Simulation summary

| compound | space group | theory | remark | result |
|---|---|---|---|---|
| Zr5SiN8 | F-43m, cubic | GGA-PBE | - | cell volume 719.1 Å³; number of atoms in the cell 56 |
| RbInS2 | R-3m, rhombohedral | LAK | - | cell volume (hexagonal axes, Z = 3) 311.9 Å³ |
| AlInSb2 | Ima2, orthorhombic | SevenNet-0 (machine-learned potential) | - | cell volume 1065 Å³; number of atoms in the cell 32 |
| VTc2Si | Fm-3m, cubic | r²SCAN | - | cell volume (Z = 4) 210.6 Å³ |
| NaLiCl2 | Amm2, orthorhombic | r²SCAN+D3(BJ)-ATM | - | cell volume 185.7 Å³; number of formula units Z 2 |
| GaPO4 | C2221 | GGA-PBE | - | cell volume (Z = 4) 356.5 Å³ |
| willemite-II Si3N4 | - | PET-OMat-S (machine-learned potential) | - | cell volume 273.3 Å³; number of formula units Z 4 |
| SnSSe | P2_1/m, monoclinic | optB88-vdW | - | cell volume (6 atoms) 153.2 Å³; volume per atom 25.54 Å³ |
| Ni4Ta2O9 | Pbcn | r²SCAN+U | - | cell volume 637.8 Å³; number of formula units Z 4 |
| PtTl | P6/mmm | r²SCAN | - | cell volume (6 atoms) 131.2 Å³; volume per atom 21.87 Å³ |
| wurtzite CdSe | P6_3mc, hexagonal | GGA-PBEsol | - | cell volume 113.6 Å³; number of atoms in the cell 4 |
| MgCdSi2P4 | I-4, tetragonal | r²SCAN | - | cell volume 336.7 Å³; number of formula units Z 2 |
| W3Re | Pm-3n, cubic | GGA-PBEsol | - | cell volume 124.8 Å³; number of atoms in the cell 8 |
| ZrTi7Se8 | Cm, monoclinic | GGA-PBEsol | - | cell volume 551.6 Å³; number of formula units Z 2 |
| CsLiPbSe2 | C2/m, monoclinic | r²SCAN | - | cell volume 700.8 Å³; number of formula units Z 4 |
| Mn2F5 | Cmcm, orthorhombic | r²SCAN+U | - | cell volume 413.8 Å³; number of formula units Z 4 |
| Nb4Se3S5 | Cm, monoclinic | HSE06+D3(BJ) | - | cell volume 445.4 Å³; number of atoms in the cell 24 |
| Sc2AlN3 | I4/mmm, tetragonal | PET-MAD-S 1.6 (machine-learned potential) | - | cell volume (12 atoms) 124.8 Å³ |
| In4SeS3 | Cm, monoclinic | r²SCAN+D3(BJ) | - | cell volume 437.5 Å³; number of formula units Z 2 |
| Pt5Pd | P2/m, monoclinic | GGA-PBEsol | - | cell volume (6 atoms) 89.57 Å³ |
| ZrTa3N6 | P2_1/m, monoclinic | r²SCAN | - | cell volume 219.2 Å³; number of formula units Z 2 |
| Zr4CdC3 | P63/mmc | GGA-PBEsol | - | cell volume 245.5 Å³; number of formula units Z 2; volume per atom 15.35 Å³ |
| NiIn4 | Pm-3m, cubic | LDA | - | cell volume 116.3 Å³; number of atoms in the cell 5 |
| SnPbSeTe | I-4m2, tetragonal | SevenNet-l3i5 (machine-learned potential) | - | cell volume (Z = 4) 505.6 Å³ |
| Re2Al | I4/mmm | BLYP | - | cell volume (6 atoms) 89.76 Å³ |
| Pt2Mo-type VNi2 | Immm, orthorhombic | BEEF-vdW | - | cell volume (Z = 2) 69.43 Å³ |
| Ba3Zn8Ga3 | C2/m, monoclinic | r²SCAN | - | cell volume (Z = 2) 630.8 Å³ |
| Mo3SSe3Te2 | P3m1 | LDA | - | cell volume 184.2 Å³; number of formula units Z 1 |
| TaSe2 | P-6m2 | r²SCAN+D3(BJ) | - | cell volume 264.8 Å³; number of formula units Z 4 |
| Sr2CoAsO6 | I4/m | r²SCAN | not the ground state | cell volume 229.3 Å³; number of formula units Z 2 |
| LiYbAg2Sb2 | P-3m1, trigonal | SevenNet-l3i5 (machine-learned potential) | - | cell volume 138.6 Å³; number of atoms in the cell 6 |
| SrPt2Al | R-3m, rhombohedral | optB88-vdW | - | cell volume (hexagonal axes, Z = 3) 266.5 Å³ |